r2SCAN meta-GGA predicts that Ta4FeSi [P4/mcc] has an average partial charge on tantalum by Bader partitioning of 0.65 e, an average partial charge on iron by Bader partitioning of -1.26 e and an average partial charge on silicon by Bader partitioning of -1.33 e. r²SCAN+rVV10 gives P-4m2 AlInAs2(112) [zincblende (110)] on P-4m2 InGaP2(112) [zincblende (110)], fit 2 (remark: not checked against measurements) a valence band offset ΔE_v (positive if lower in the substrate) of 0.23 eV and a conduction band offset ΔE_c (positive if lower in the substrate) of -0.02 eV. r2SCAN meta-GGA predicts that Ir1 La6 Pt5 [C2/m] has a n(La 5d) per atom summed over filled states of 2.0, a barycentre of the filled part of the La 5d band referenced to the Fermi energy of -2.85 eV, a n(La 4f) per atom summed over filled states of 0.2, a barycentre of the filled part of the La 4f band referenced to the Fermi energy of -2.41 eV, a n(Ir 5d) per atom summed over filled states of 8.1 and a barycentre of the filled part of the Ir 5d band referenced to the Fermi energy of -2.26 eV. r²SCAN+SOC predicts that Cd2 Cu1 Ga1 Se4 [I-42m] (remark: The undoped crystal's own electrons and holes change the coefficient by 10 μV/K or more up to 10¹⁸ per cm³ at 600 K and up to 10¹⁹ at 900 K, and the second set's often at heavier doping and lower temperature too. Those values, of which some even have their sign reversed, hang on the gap, and on giving electrons and holes the same relaxation time. r2SCAN usually makes a gap too narrow. HSE06 gives these bands a gap of 1.29 eV) has an a-axis electrical conductivity per relaxation time σ/τ of the undoped material at 300 K of 3.3e-05 ×10¹⁸ per Ω m s, an a-axis electrical conductivity per relaxation time σ/τ of the undoped material at 600 K of 0.023 ×10¹⁸ per Ω m s, an a-axis electrical conductivity per relaxation time σ/τ of the undoped material at 900 K of 0.27 ×10¹⁸ per Ω m s, an intrinsic c-axis conductivity per unit relaxation time (σ_c/τ) at T = 300 K of 3.2e-05 ×10¹⁸ per Ω m s, an intrinsic c-axis conductivity per unit relaxation time (σ_c/τ) at T = 600 K of 0.023 ×10¹⁸ per Ω m s and an intrinsic c-axis conductivity per unit relaxation time (σ_c/τ) at T = 900 K of 0.26 ×10¹⁸ per Ω m s. r²SCAN+U gives Mn1 O6 P2 [C2/c] a J_s of 0.25 T. r2SCAN meta-GGA predicts that Al2 Au1 Ba1 [R-3m] has a n(Ba 5p) per atom summed over filled states of 6.0, a barycentre of the filled part of the Ba 5p band referenced to the Fermi energy of -14.02 eV, a n(Au 5d) per atom summed over filled states of 9.6, a barycentre of the filled part of the Au 5d band referenced to the Fermi energy of -5.62 eV, a n(Al 3p) per atom summed over filled states of 2.6 and a barycentre of the filled part of the Al 3p band referenced to the Fermi energy of -2.93 eV. HSE06 hybrid DFT gives Ga1 Li5 S4 [P2₁/m] a calculated E_g of 3.95 eV. HSE06 hybrid DFT predicts that La1 Na1 Se2 [R-3m] has an ε_inf of 5.27, a n of 2.30, a birefringence magnitude of 0.242, a normal-incidence reflectance below the band gap of 0.155 and an electronic dipole polarizability of 15.7 Å³ per formula unit. PBEsol+DMFT at 600 K with a fixed double counting predicts that FeNiPt6 [P4/mmm] has a DMFT magnetic-ion character of the band-edge states (lesser of the two edge values, 0 if there is no gap or a broad band defines it) of 0.00 %. rev-vdW-DF2 predicts that a neutral Pt vacancy defect (site 1 of 3) in Al1 Pt4 Si3 Sr2 [P-4m2] (30-atom cell, from the pure elements) (remark: doubtful: it includes the strain energy of another functional's geometry) has a formation energy of 1.71 eV. r²SCAN+rVV10 gives C1 F3 I1 [Cmce] a mean atoms-in-molecules (AIM) basin volume for C of 3.9 Å3, a mean atoms-in-molecules (AIM) basin volume for I of 44.7 Å3 and a mean atoms-in-molecules (AIM) basin volume for F of 15.1 Å3. r²SCAN+rVV10 predicts that Al2 Bi1 In1 Sb2 [P3m1] has a magnetization M of 0.00 μB/atom. r2SCAN meta-GGA predicts that Nd4Al2O9 [P21/c] has a bulk elastic modulus of 128 GPa. r²SCAN+rVV10 gives Bi4 In2 S9 [P-3c1] a ∂E_g/∂p of 6.5 meV/GPa, a calculated volume deformation potential of the band gap a_V of -0.48 eV, a calculated direct-gap volume deformation potential a_V of -0.48 eV and an inverse volume compressibility of 72.9 GPa. r²SCAN with HSE06 band edges gives a substitutional Sn impurity at the Ga site in As4 Ga2 Si1 Zn1 [I-42m] a number of unpaired spins in charge state +1 of 0.00 and a number of unpaired spins in charge state 0 of 1. r²SCAN+SOC gives p-type conduction in Au1 Ga1 Mg2 Se4 [I-42m] (remark: The undoped crystal's own electrons and holes change the coefficient by 10 μV/K or more up to 10¹⁸ per cm³ at 900 K, and the second set's often at heavier doping and lower temperature too. Those values hang on the gap, and on giving electrons and holes the same relaxation time. r2SCAN usually makes a gap too narrow. HSE06 gives these bands a gap of 1.85 eV) a Seebeck coefficient at 300 K and a carrier concentration of 1e+18 cm⁻³ of 736 μV/K, a Seebeck coefficient at 300 K and a carrier concentration of 1e+19 cm⁻³ of 538 μV/K, a Seebeck coefficient at 300 K and a carrier concentration of 1e+20 cm⁻³ of 343 μV/K and a Seebeck coefficient at 300 K and a carrier concentration of 1e+21 cm⁻³ of 155 μV/K.